Computed values

* β-gallium monosulfide (P6₃/mmc, #194), 2D slab, 3 layers: PBE+D3(BJ) hole mass (harmonic mean over directions) 4.915 m_e
* ordered ZnS₀.₅Te₀.₅ (P4̄m2, #115): DFT-PBE hole mass (harmonic mean over directions) 0.244 m_e
* Na₂HgO₂ (I4/mmm, #139): DFT-PBEsol (remark: doubtful) hole mass (harmonic mean over directions) 2.600 m_e
* ordered Sn₀.₅Si₀.₅O₂ (I4₁/amd, #141): GLLB-SC hole mass (harmonic mean over directions) 3.265 m_e
* ordered In₀.₅Al₁.₅O₃ (R3, #146): mBJ (remark: doubtful) hole mass (harmonic mean over directions) 3.464 m_e
* Sn3GeO4 (C2/m): rev-vdW-DF2 hole mass (harmonic mean over directions) 2.547 m_e
* Ga₂AlAs₃ (Cc, #9): DFT-PBEsol hole mass (harmonic mean over directions) 0.130 m_e, energy relative to the Imm2 order -0.029 meV/atom
* Ta3NbO10 (Pm), +2.4% biaxial strain in the (001) plane: DFT-PBE (remark: doubtful) hole mass (harmonic mean over directions) 5.046 m_e
* B3 beryllium selenide: AM05+U hole mass (harmonic mean over directions) 0.355 m_e
* Li₃Sb (trilithium antimonide) (Fm3̄m, #225), +2.4% biaxial strain in the (111) plane: GLLB-SC hole mass (harmonic mean over directions) 0.318 m_e
* ScCu₂InO₄ (C2/m, #12), +2% biaxial strain in the (010) plane: PBEsol+U (remark: doubtful) hole mass (harmonic mean over directions) 3.457 m_e
* perovskite caesium cadmium fluoride: DFT-PBEsol (remark: doubtful) hole mass (harmonic mean over directions) 1.020 m_e
* SrGaSnH (P3m1), on the lattice of SrGaGeH: LAK hole mass (harmonic mean over directions) 0.113 m_e
* half-Heusler titanium nickel stannide (F4̄3m, #216), at 2.5 GPa: DFT-PBEsol hole mass (harmonic mean over directions) 0.912 m_e
* NaLiB₂O₄ (I4̄, #82), -1.2% uniaxial strain along [110]: PBE+D3(BJ) (remark: doubtful: the cell isn't fully relaxed) hole mass (harmonic mean over directions) 3.308 m_e, energy relative to the unstrained cell 0.709 meV/atom, uniaxial stress, positive in tension -2.264 GPa
* ScCl₃ (scandium trichloride) (Pm3̄m, #221): DFT-r2SCAN (remark: doubtful) hole mass (harmonic mean over directions) 1.668 m_e
* YAlN₂ (P3m1, #156): DFT (LDA) hole mass (harmonic mean over directions) 1.716 m_e
* tetragonal tin difluoride, +4.5% uniaxial strain along [001]: DFT-PBEsol hole mass (harmonic mean over directions) 1.711 m_e, energy relative to the unstrained cell 2.179 meV/atom, uniaxial stress, positive in tension 1.126 GPa
* ScAgSe2 (P-3m1), +0.75% biaxial strain in the (0001) plane: rev-vdW-DF2 hole mass (harmonic mean over directions) 0.265 m_e, energy relative to the unstrained cell 0.828 meV/atom, mean in-plane stress, positive in tension 0.807 GPa
* ceria (ceric oxide) (Fm3̄m, #225), +2.25% biaxial strain in the (001) plane: DFT-PBEsol hole mass (harmonic mean over directions) 1.422 m_e, energy relative to the unstrained cell 15.18 meV/atom, mean in-plane stress, positive in tension 8.435 GPa
* ordered SnS₀.₇₅Se₁.₂₅ (Pm, #6): rev-vdW-DF2 hole mass (harmonic mean over directions) 0.721 m_e
* Ca3Ga3SnGe2H3 (R3): DFT-PBE hole mass (harmonic mean over directions) 0.083 m_e, energy of mixing from CaGaGeH and CaGaSnH in the P3m1 structure 5.404 meV/atom
* chalcopyrite-type LiPN₂: DFT-PBEsol hole mass (harmonic mean over directions) 1.223 m_e, shear modulus (Hill average) 98.86 GPa, Young's modulus (Hill average) 239.4 GPa, elastic constant C11 262.9 GPa, elastic constant C12 23.82 GPa
* natrite (disodium carbonate), -1.5% biaxial strain in the (001) plane: DFT (LDA) hole mass (harmonic mean over directions) 2.706 m_e
* AgGaTe₂ (silver gallium ditelluride) (I4̄2d, #122): DFT (LDA) (remark: doubtful: the gap is so narrow that the bands may be inverted) hole mass (harmonic mean over directions) 0.073 m_e
* In4Se3S (Cm): PBE+D3(BJ) hole mass (harmonic mean over directions) 0.146 m_e
* KMgH₃ (potassium magnesium hydride) (Pm3̄m, #221), -2.25% uniaxial strain along [111]: PBE+D3(BJ) hole mass (harmonic mean over directions) 0.681 m_e, energy relative to the unstrained cell 1.966 meV/atom, uniaxial stress, positive in tension -2.157 GPa
* KAs4O6Cl (P6/mmm): MS2 hole mass (harmonic mean over directions) 1.376 m_e
* HfSiC₂ (R3m, #160), +2% uniaxial strain along [0001]: DFT-r2SCAN (remark: doubtful) hole mass (harmonic mean over directions) 1.131 m_e
* CaAlSiH (P3m1, #156), -2% biaxial strain in the (0001) plane: GLLB-SC hole mass (harmonic mean over directions) 0.423 m_e
* ZB indium monophosphide, at 6 GPa: DFT-PBE hole mass (harmonic mean over directions) 0.173 m_e; vs lab value: InP (F-43m) at ambient pressure: hole mass 0.64 m_e (weighted average)
* Sr₂ZnN₂ (I4/mmm, #139): TASK (remark: doubtful) hole mass (harmonic mean over directions) 1.148 m_e